Simulation summary

DFT (PBEsol) run on LaPt₄Pd in F4̄3m, no. 216 finished: unit-cell volume (24 atoms) = 426.6 Å³
r2SCAN-L run on rock-salt KCl in Fm-3m finished: unit cell volume (8 atoms) = 243.7 Å³
SOGGA run on Cu₃SbTe₄ in P4̄3m, no. 215 finished: unit-cell volume = 214.7 Å³, number of formula units Z = 1, volume per atom = 26.83 Å³
HSE06 hybrid DFT run on Pd4Se in P-421c finished: conventional cell volume = 156.8 Å³, number of atoms in the cell = 10
DFT (PBE) run on Gd₆MnSn₂ in P6̄2m, no. 189 finished: unit cell volume = 259.0 Å³, number of atoms in the cell = 9
vdW-DF3-opt1 run on Ni₅AlSe₂ in I4/mmm, no. 139 finished: unit-cell volume (Z = 2) = 227.4 Å³
DFT (PBEsol) run on Fe₄Ni in C2/m, no. 12 finished: cell volume V (Z = 2) = 109.4 Å³
PET-OMat-S (machine-learned potential) run on PtMo₂Si₂ in C2/m, no. 12 finished: cell volume (Z = 4) = 296.4 Å³
r2SCAN meta-GGA run on NaNbO3 in Cmcm finished: cell volume (Z = 4) = 235.2 Å³
DFT (PBE) run on Zn2Sc2(CN2)5 in P-1 finished: unit cell volume = 243.4 Å³, number of formula units Z = 1, volume per atom = 12.81 Å³
r2SCAN meta-GGA run on LuMnSi in Pnma, no. 62 finished: volume of the unit cell (Z = 4) = 214.2 Å³
PET-MAD-S 1.6 (machine-learned potential) run on In₂CrO₆ in I4̄2m, no. 121 finished: unit cell volume (Z = 2) = 220.4 Å³
vdW-DF-C09 run on InAlS2 in C2/c finished: volume of the conventional unit cell = 361.0 Å³, number of atoms in the cell = 16
DFT (PBEsol) run on Ca₆Mg₂₃ in Fm3̄m, no. 225 finished: volume of the unit cell (116 atoms) = 3028 Å³
DFT (PBEsol) run on YTi₃N₄ in P6₃/mmc, no. 194 finished: unit cell volume (Z = 2) = 164.5 Å³, volume per atom = 10.28 Å³
DFT (PBEsol) run on Bi₂S₂Te in I4/mmm, no. 139 finished: unit cell volume = 267.8 Å³, number of formula units Z = 2
r2SCAN+U run on TbMn₂O₅ in Pbam, no. 55 finished: unit cell volume (32 atoms) = 352.6 Å³
r2SCAN meta-GGA run on Dy₂Mn₃Si₅ in P4/mnc, no. 128 finished: cell volume V = 618.0 Å³, number of formula units Z = 4
DFT-LDA run on SnPtSe₄ in P2/m, no. 10 finished: volume of the unit cell = 138.4 Å³, number of atoms in the cell = 6, volume per atom = 23.07 Å³
SevenNet-0 (machine-learned potential) run on LaPrAg₂O₅ in Cm, no. 8 finished: unit cell volume = 279.4 Å³, number of atoms in the cell = 18, volume per atom = 15.52 Å³
SevenNet-l3i5 (machine-learned potential) run on Au₃Ag₄Ni₂In₃ in P3m1, no. 156 finished: unit cell volume = 218.6 Å³, number of formula units Z = 1, volume per atom = 18.21 Å³
MACE-MPA-0 (machine-learned potential) run on Pb₂BiNbO₆ in P4/mmm, no. 123 finished: unit-cell volume (Z = 1) = 156.7 Å³
DFT (PBE) run on Sm2Mn13Ni4C2 in C2/m finished: cell volume V = 533.0 Å³, number of formula units Z = 2
r2SCAN+rVV10 run on MoMn₃As₃ in P2/m, no. 10 finished: unit cell volume = 462.0 Å³, number of formula units Z = 4, volume per atom = 16.50 Å³